Computed values

SrIrNi in Imma
functional: PBEsol+DMFT
Sommerfeld parameter γ: 7.530 mJ/(mol K²)

orthorhombic AuPd in Pmmn, No. 59
functional: PBEsol+DMFT
Sommerfeld parameter γ: 1.582 mJ/(mol K²)

Cd5TeSe4 in P3m1
functional: r2SCAN+rVV10
50 K vibrational entropy: 95 J/(mol K)
100 K vibrational entropy: 202 J/(mol K)
200 K vibrational entropy: 351 J/(mol K)
298 K vibrational entropy: 446 J/(mol K)
600 K vibrational entropy: 617 J/(mol K)
1000 K vibrational entropy: 744 J/(mol K)

SmNi2P2 in I4/mmm
functional: r2SCAN
energy above the ground-state hull: 0.0 meV/atom
density of states at the Fermi level: 0.33 per eV per atom
γ_band: 3.90 mJ/(mol K²)
crystallographic density Dx: 7.62 g/cm³

monoclinic Mg3Cu7Si4 in C2/m, No. 12
functional: r2SCAN
energy above the ground-state hull: 79 meV/atom
atomisation energy per atom: 3.75 eV atom⁻¹
density of states at the Fermi level: 0.26 per eV per atom
γ_band: 8.5 mJ/(mol K²)
crystallographic density Dx: 5.27 g/cm³

monoclinic Sc6Te2Se in C2/m, No. 12
functional: r2SCAN
energy above the ground-state hull: 28 meV/atom
atomisation energy per atom: 4.47 eV atom⁻¹
density of states at the Fermi level: 0.59 per eV per atom
γ_band: 12.42 mJ/(mol K²)
crystallographic density Dx: 4.89 g/cm³
SOC-corrected formation energy: -0.994 eV atom⁻¹

tetragonal Pd(BF4)F in P4/n, No. 85
functional: r2SCAN
50 K vibrational entropy: 18.2 J/(mol K)
100 K vibrational entropy: 53.9 J/(mol K)
200 K vibrational entropy: 114.8 J/(mol K)
298 K vibrational entropy: 161.7 J/(mol K)
600 K vibrational entropy: 261.8 J/(mol K)
1000 K vibrational entropy: 345.1 J/(mol K)

orthorhombic K2Na(O2)2 in Ibam, No. 72
functional: r2SCAN
energy above the ground-state hull: 0.0 meV/atom
atomisation energy per atom: 3.11 eV atom⁻¹
density of states at the Fermi level: 0.05 per eV per atom
γ_band: 0.77 mJ/(mol K²)
crystallographic density Dx: 2.61 g/cm³

tetragonal NbMn2Pt9 in P4/mmm, No. 123
functional: r2SCAN
energy above the ground-state hull: 7 meV/atom
atomisation energy per atom: 5.93 eV atom⁻¹
density of states at the Fermi level: 0.71 per eV per atom
γ_band: 20.2 mJ/(mol K²)
crystallographic density Dx: 17.8 g/cm³
SOC-corrected formation energy: -0.576 eV atom⁻¹

rhombohedral KLi6IrO6 in R-3m, No. 166
functional: r2SCAN
50 K vibrational entropy: 11 J/(mol K)
100 K vibrational entropy: 42 J/(mol K)
200 K vibrational entropy: 130 J/(mol K)
298 K vibrational entropy: 217 J/(mol K)
600 K vibrational entropy: 421 J/(mol K)
1000 K vibrational entropy: 589 J/(mol K)

tetragonal AgZn2GaSe4 in I-42m, No. 121
functional: r2SCAN
50 K vibrational entropy: 48.0 J/(mol K)
100 K vibrational entropy: 120.8 J/(mol K)
200 K vibrational entropy: 232.0 J/(mol K)
298 K vibrational entropy: 306.4 J/(mol K)
600 K vibrational entropy: 442.4 J/(mol K)
1000 K vibrational entropy: 543.2 J/(mol K)

CoNi2Pd in P4/mmm, +2% biaxial strain in the (001) plane, other dimensions held
functional: PBEsol+DMFT
Sommerfeld parameter γ: 121.92 mJ/(mol K²)